Calculated properties

Calculations on AsAu<sub>2</sub>SbTe<sub>2</sub> [Cc] with r²SCAN+rVV10 yield a total magnetic moment per atom of 0.00 μB/atom.